Calculated properties

r2SCAN run on tetragonal BaCdIn3 (space group I-4m2, tetragonal), under uniaxial strain of +2% in the [100] direction, other dimensions fixed finished: density of states within about 0.2 eV of the Fermi level = 0.335 states/eV per atom, energy relative to the unstrained cell = 2.442 meV/atom, uniaxial stress, positive in tension = 1.167 GPa
r2SCAN run on Mg2Si5O12 (space group I222) finished: density = 2.38 g/cm³, energy above competing phases = 48 meV/atom, cohesive energy = 6.20 eV/atom
r²SCAN+rVV10 with HSE06 band edges run on Tl3Cu3Ta2S8 (space group C2), Ta vacancy (remark: further charges may be stable) finished: unpaired electrons (charge +1) = 0.00, unpaired electrons (charge 0) = 1, unpaired electrons (charge -1) = 0.00, unpaired electrons (charge -3) = 0.00, unpaired electrons (charge -5) = 0.00
HSE06 run on trigonal Pb4GeSi7 (space group P3m1, trigonal), under an applied pressure of 2 GPa (remark: doubtful: the cell's symmetry or starting geometry may have kept it from a lower structure) finished: density of states within about 0.4 eV of the Fermi level = 0.323 states/eV per atom
r2SCAN run on rhombohedral VCr2MnAl (space group R3m, rhombohedral) finished: energy of formation = -0.22 eV/atom
HSE06 run on 2H-LiNbSe2, temperature: 300 finished: lattice thermal conductivity along c at 300 K by the Boltzmann equation in HSE06 = 2.51 W/(m K)
r2SCAN run on Cu4Zn4Al (space group I4/mmm) finished: unscreened plasma energy of free electrons = 8.77 eV, least unscreened plasma energy over polarisations = 8.57 eV, lowest plasmon = 12.91 eV, plasmonic quality −ε1/ε2 at 633 nm = 0.76, sunlight absorbed by an opaque piece = 23 %, daylight through a 10 nm film = 20 %
r2SCAN run on Hf3Rh2CuGaAl2 (space group Amm2) finished: interband ε2 (0.5 eV) = 8.5, interband ε2 (0.75 eV) = 16, interband ε2 (1 eV) = 33, interband ε2 (1.25 eV) = 51, interband ε2 (1.5 eV) = 33, interband ε2 (2 eV) = 23
r2SCAN run on tetragonal HfSiSe (hafnium silicon selenide) (space group P4/nmm, tetragonal) (remark: without LO-TO splitting) finished: top optical phonon = 339 cm-1
r2SCAN run on orthorhombic Y5In6 (space group Immm, orthorhombic) finished: nearest neighbours (In–In) = 3.08 Å, nearest neighbours (Y–In) = 3.14 Å
r²SCAN+rVV10 with HSE06 band edges run on Bi2O2Te (103) covered by BeTe (110) finished: valence offset (film less substrate) = 0.13 eV
r2SCAN run on cubic NdIrSi (space group P213, cubic) finished: states at Fermi level with spin-orbit coupling = 0.26 per eV per atom
r²SCAN+U run on CoTe2O5 (space group Pbcn) finished: volume = 14.7 Å³/atom
HSE06 + SOC run on GaAs/Al0.875Ga0.125P0.75Sb0.25 heterojunction, (001) orientation, at the in-plane lattice constant of GaAs finished: hole barrier from the first layer into the second = 0.308 eV, calculated first layer's gap = 1.304 eV, calculated second layer's gap = 1.519 eV
r²SCAN+rVV10 run on amorphous Sb42Se34Ge24 (remark: a learned potential made the glass) finished: density = 5.369 g/cm³, Young's modulus = 29.1 GPa, mean coordination = 2.97, mean bond length = 2.650 Å, formation energy = -0.0260 eV/atom
r²SCAN+U run on monoclinic BaMnB2O5 (space group P21/c, monoclinic) finished: elastic constant (C46) = 2.7 GPa
r2SCAN run on cubic Ba2PbPuO6 (space group Fm-3m, cubic) finished: nearest neighbours (Pb–O) = 2.16 Å, nearest neighbours (Pu–O) = 2.19 Å, nearest neighbours (Ba–O) = 3.07 Å
r2SCAN run on Mg3CrH8 (space group P212121) finished: calculated band gap = 2.07 eV
r2SCAN run on Ta2MnRu (space group P4/mmm) finished: absorption of a small sphere in water (400 to 700 nm) = 7.6 μm²/μm³, absorption of a small sphere in water (700 to 1350 nm) = 5.0 μm²/μm³
r2SCAN run on tetragonal Mg2NbRh3 (space group P4/mmm, tetragonal) finished: reflectance (450 nm) = 48 %, reflectance (550 nm) = 52 %, reflectance (633 nm) = 50 %, reflectance (650 nm) = 51 %
r²SCAN+rVV10 run on monoclinic AuF (gold(I) fluoride) (space group P21/m, monoclinic), T = 300 K finished: frequency below which heat is carried in 100 nm grains (50%) = 67 cm-1, frequency below which heat is carried in 100 nm grains (90%) = 179 cm-1
PET-MAD-S 1.6 (machine-learned potential) run on orthorhombic ScHfZr2 (space group Cmmm, orthorhombic) finished: energy of formation = 0.05 eV/atom
r²SCAN with HSE06 band edges run on NiSi2/Si (111) Schottky junction, with interfacial Pt (remark: this method failed its lab check) finished: electron barrier = 0.60 eV, hole barrier = 0.52 eV
r2SCAN run on orthorhombic BaMgPt (space group Pnma, orthorhombic) finished: mean Bader basin volume (Ba) = 27.8 Å³, mean Bader basin volume (Mg) = 9.8 Å³, mean Bader basin volume (Pt) = 42.9 Å³